Calculated properties

Compound; Space group; Theory; Result
monoclinic MnSO3·3H2O; -; r²SCAN+U+rVV10; "EFG tensor eigenvalue Vzz for Mn -2.33 ×10²¹ V/m²; EFG asymmetry parameter η at the Mn site 0.47; absolute value of eQV_zz/h at the manganese nucleus 18.6 MHz; highest NQR transition frequency for Mn 5.36 MHz; EFG tensor eigenvalue Vzz for S -20.8 ×10²¹ V/m²; EFG asymmetry parameter η at the S site 0.04"
Zr3Pt3In2Al; No. 38; r2SCAN; "EFG tensor eigenvalue Vzz for In 6.06 ×10²¹ V/m²; EFG asymmetry parameter η at the In site 0.83; absolute value of eQV_zz/h at the indium nucleus 113 MHz; highest NQR transition frequency for In 17.8 MHz; EFG tensor eigenvalue Vzz for Al 0.46 ×10²¹ V/m²; EFG asymmetry parameter η at the Al site 0.16"
Cs2CdH2Br6; No. 12; r²SCAN+rVV10; "EFG tensor eigenvalue Vzz for Cs 2.77 ×10²¹ V/m²; EFG asymmetry parameter η at the Cs site 0.54; absolute value of eQV_zz/h at the cesium nucleus 0.230 MHz; highest NQR transition frequency for Cs 0.048 MHz; EFG tensor eigenvalue Vzz for Cd 13.3 ×10²¹ V/m²; EFG asymmetry parameter η at the Cd site 0.04"
MgNiRhO4; No. 74; r²SCAN+U; "EFG tensor eigenvalue Vzz for Mg -0.04 ×10²¹ V/m²; EFG tensor eigenvalue Vzz for Ni 1.50 ×10²¹ V/m²; EFG asymmetry parameter η at the Ni site 0.53; absolute value of eQV_zz/h at the nickel nucleus 5.86 MHz; highest NQR transition frequency for Ni 3.06 MHz; EFG tensor eigenvalue Vzz for Rh -7.53 ×10²¹ V/m²"
RbTl3Pa2Se6; No. 12; r²SCAN+rVV10; "EFG tensor eigenvalue Vzz for Rb 5.88 ×10²¹ V/m²; EFG asymmetry parameter η at the Rb site 0.81; absolute value of eQV_zz/h at the rubidium nucleus 19.0 MHz; highest NQR transition frequency for Rb 10.5 MHz"
Zr2CoPdCu2In2; No. 115; r2SCAN; "EFG tensor eigenvalue Vzz for In -1.06 ×10²¹ V/m²; EFG asymmetry parameter η at the In site 0.15; absolute value of eQV_zz/h at the indium nucleus 19.7 MHz; highest NQR transition frequency for In 3.28 MHz"
ordered Ga0.5Al0.5O; No. 166; r2SCAN; "EFG tensor eigenvalue Vzz for Ga 2.06 ×10²¹ V/m²; EFG asymmetry parameter η at the Ga site 0.00; absolute value of eQV_zz/h at the gallium nucleus 8.50 MHz; highest NQR transition frequency for Ga 4.25 MHz; EFG asymmetry parameter η at the Al site 0.00"
Nb2P; Pnma; r2SCAN; "EFG tensor eigenvalue Vzz for P 2.89 ×10²¹ V/m²; EFG asymmetry parameter η at the P site 0.06"
Na3Y3ZrS8; No. 166; r2SCAN; "EFG tensor eigenvalue Vzz for Na -0.20 ×10²¹ V/m²; EFG asymmetry parameter η at the Na site 0.19; absolute value of eQV_zz/h at the sodium nucleus 0.515 MHz; highest NQR transition frequency for Na 0.259 MHz; EFG tensor eigenvalue Vzz for Y 2.29 ×10²¹ V/m²; EFG asymmetry parameter η at the Y site 0.04"
ZnVF6; No. 12; r²SCAN+U; "EFG tensor eigenvalue Vzz for Zn -1.65 ×10²¹ V/m²; EFG asymmetry parameter η at the Zn site 0.15; absolute value of eQV_zz/h at the zinc nucleus 4.87 MHz; highest NQR transition frequency for Zn 1.45 MHz; EFG tensor eigenvalue Vzz for V 11.0 ×10²¹ V/m²; EFG asymmetry parameter η at the V site 0.16"
C5H10ClNO; No. 19; r²SCAN+rVV10; "EFG tensor eigenvalue Vzz for O 12.7 ×10²¹ V/m²; EFG asymmetry parameter η at the O site 0.12; absolute value of eQV_zz/h at the oxygen nucleus 7.87 MHz; highest NQR transition frequency for O 2.36 MHz; EFG tensor eigenvalue Vzz for N -5.75 ×10²¹ V/m²; EFG asymmetry parameter η at the N site 0.06"
cerium orthoniobate; No. 88; r²SCAN+U; "EFG tensor eigenvalue Vzz for Nb 7.46 ×10²¹ V/m²; EFG asymmetry parameter η at the Nb site 0.00; absolute value of eQV_zz/h at the niobium nucleus 57.7 MHz; highest NQR transition frequency for Nb 9.61 MHz; EFG tensor eigenvalue Vzz for O 1.43 ×10²¹ V/m²; EFG asymmetry parameter η at the O site 0.33"
TiVAs; No. 62; r2SCAN; "EFG tensor eigenvalue Vzz for Ti -1.60 ×10²¹ V/m²; EFG asymmetry parameter η at the Ti site 0.86; absolute value of eQV_zz/h at the titanium nucleus 9.56 MHz; highest NQR transition frequency for Ti 1.89 MHz; EFG tensor eigenvalue Vzz for V -3.30 ×10²¹ V/m²; EFG asymmetry parameter η at the V site 0.36"
Y2RuPt3Si4; No. 115; r2SCAN; "EFG tensor eigenvalue Vzz for Y 2.75 ×10²¹ V/m²; EFG asymmetry parameter η at the Y site 0.40; EFG asymmetry parameter η at the Ru site 0.00"
NaSb5O8; No. 2; r2SCAN; "EFG tensor eigenvalue Vzz for Na 0.86 ×10²¹ V/m²; EFG asymmetry parameter η at the Na site 0.56; absolute value of eQV_zz/h at the sodium nucleus 2.16 MHz; highest NQR transition frequency for Na 1.13 MHz"
VFeCo2; No. 123; r2SCAN; "EFG tensor eigenvalue Vzz for V 0.81 ×10²¹ V/m²; EFG asymmetry parameter η at the V site 0.00; absolute value of eQV_zz/h at the vanadium nucleus 1.02 MHz; highest NQR transition frequency for V 0.218 MHz; EFG tensor eigenvalue Vzz for Fe -0.10 ×10²¹ V/m²; EFG asymmetry parameter η at the Fe site 0.00"
MgIrB; No. 180; r2SCAN; "EFG tensor eigenvalue Vzz for B 1.19 ×10²¹ V/m²; EFG asymmetry parameter η at the B site 0.49; absolute value of eQV_zz/h at the boron nucleus 1.17 MHz; highest NQR transition frequency for B 0.605 MHz"
La4IrGa12; Im-3m; r2SCAN; "EFG tensor eigenvalue Vzz for La 6.27 ×10²¹ V/m²; EFG asymmetry parameter η at the La site 0.00; absolute value of eQV_zz/h at the lanthanum nucleus 31.2 MHz; highest NQR transition frequency for La 6.69 MHz; EFG tensor eigenvalue Vzz for Ir 0.00 ×10²¹ V/m²"
Li2ZnI3Br; No. 31; r²SCAN+rVV10; "EFG tensor eigenvalue Vzz for Li -0.026 ×10²¹ V/m²; EFG asymmetry parameter η at the Li site 0.98; absolute value of eQV_zz/h at the lithium nucleus 0.025 MHz; highest NQR transition frequency for Li 0.014 MHz; EFG tensor eigenvalue Vzz for Zn -0.38 ×10²¹ V/m²; EFG asymmetry parameter η at the Zn site 0.91"
Pa2O4F; No. 166; r2SCAN; "EFG tensor eigenvalue Vzz for F 6.87 ×10²¹ V/m²; EFG asymmetry parameter η at the F site 0.10"
CaLaIrGe2; No. 12; r2SCAN; "EFG tensor eigenvalue Vzz for Ca -1.17 ×10²¹ V/m²; EFG asymmetry parameter η at the Ca site 0.42; absolute value of eQV_zz/h at the calcium nucleus 1.15 MHz; highest NQR transition frequency for Ca 0.243 MHz; EFG tensor eigenvalue Vzz for La -9.11 ×10²¹ V/m²; EFG asymmetry parameter η at the La site 0.45"
RhPt3Ge4; No. 6; r2SCAN; "EFG tensor eigenvalue Vzz for Rh 2.41 ×10²¹ V/m²; EFG asymmetry parameter η at the Rh site 0.74"
La2Co2Ni; No. 12; r2SCAN; "EFG tensor eigenvalue Vzz for Co -2.94 ×10²¹ V/m²; EFG asymmetry parameter η at the Co site 0.88; absolute value of eQV_zz/h at the cobalt nucleus 29.9 MHz; highest NQR transition frequency for Co 5.87 MHz"
CaGa2SnO6; R3; r2SCAN; "EFG tensor eigenvalue Vzz for Ca 3.68 ×10²¹ V/m²; EFG asymmetry parameter η at the Ca site 0.00; absolute value of eQV_zz/h at the calcium nucleus 3.63 MHz; highest NQR transition frequency for Ca 0.779 MHz; EFG tensor eigenvalue Vzz for Sn 3.84 ×10²¹ V/m²; EFG asymmetry parameter η at the Sn site 0.00"